{"formula": "Zr2CuGeSi3", "sg": "Cmcm", "case": "(131) surface", "xc": "r²SCAN", "surface formation energy [J/m2]": 1.69}
{"formula": "CuMgAlSe3", "sg": "Cm", "xc": "SevenNet-l3i5 (machine-learned potential)", "volume per atom [Å³/atom]": 23.8}
{"formula": "Ca2CuWO6", "sg": "P21/c", "xc": "HSE06", "maximum absolute site-projected moment within Cu spheres [Bohr magnetons]": 0.77}
{"formula": "Co₄PtHf", "sg": "F4̄3m", "xc": "SevenNet-0 (machine-learned potential)", "formation energy from the elements [eV/atom]": -0.40}
{"formula": "CrMg₂SrN₄", "sg": "Pmn2₁", "xc": "r²SCAN", "EFG Vzz (Sr) [×10²¹ V/m²]": 4.78, "EFG asymmetry parameter η at the Sr site": 0.17, "Sr quadrupolar coupling magnitude [MHz]": 35.3, "highest nuclear quadrupole resonance frequency of strontium [MHz]": 5.87, "EFG Vzz (Mg) [×10²¹ V/m²]": 1.14, "EFG asymmetry parameter η at the Mg site": 0.44}
{"formula": "Ba₃SiN₃", "sg": "Cmce", "xc": "r2SCAN+rVV10", "PDOS(EF) of barium 5d orbitals per eV per atom of Ba": 0.21, "PDOS(EF) of silicon 3p orbitals per eV per atom of Si": 0.007, "PDOS(EF) of nitrogen 2p orbitals per eV per atom of N": 0.028}
{"formula": "Pb₃CaS₄", "sg": "Cmmm", "xc": "HSE06", "calculated minimum direct energy gap [eV]": 1.06, "calculated Eg^SOC [eV]": 0.36, "calculated direct band gap with SOC [eV]": 0.40}
{"formula": "KPuO₅C", "sg": "P6₃/mmc", "xc": "r²SCAN", "effective mass of electrons [mₑ]": 9.90}
{"formula": "C₅H₅ClN₂", "sg": "P2₁/c", "xc": "r2SCAN+rVV10", "EFG Vzz (Cl) [×10²¹ V/m²]": 34.3, "EFG asymmetry parameter η at the Cl site": 0.10, "Cl quadrupolar coupling magnitude [MHz]": 67.8, "highest nuclear quadrupole resonance frequency of chlorine [MHz]": 33.9}
{"formula": "Au₃PtPd₈", "sg": "P1̄", "xc": "r²SCAN", "PDOS(EF) of palladium 4d orbitals per eV per atom of Pd": 1.26, "PDOS(EF) of platinum 5d orbitals per eV per atom of Pt": 1.65, "PDOS(EF) of gold 5d orbitals per eV per atom of Au": 0.34}
{"formula": "MoNbS₂Se₂", "sg": "Cm", "case": "freestanding sheet, 1 layer", "xc": "HSEsol", "remark": "doubtful", "workfunction [eV]": 5.80}
{"formula": "CdMg₂S₂Se", "sg": "Cmc2₁", "xc": "MACE-MPA-0+D3(BJ) (machine-learned potential)", "formation energy from the elements [eV/atom]": -1.17}
{"formula": "La₂O₂S (011̄1) covered by SiC₂N₄ (110)", "xc": "r2SCAN+rVV10", "shortest interatomic distance across the interface [Å]": 1.60}
{"formula": "ordered Cs₁.₅Rb₀.₅CuP", "sg": "Pm", "xc": "r2SCAN+rVV10", "electron occupation of the 3p subshell per phosphorus atom": 4.7, "normalized first moment of the occupied P 3p projected density of states about the VBM [eV]": -1.79}
{"formula": "IrLaSr", "sg": "P2₁/m", "xc": "r²SCAN", "volume per atom [Å³/atom]": 32.1}
{"formula": "La2MgIn8", "sg": "P4/mmm", "case": "(001) surface, ending in half a plane of Mg over 2 In", "xc": "r²SCAN", "outward relaxation of surface Mg atoms relative to the slab center [Å]": -0.20}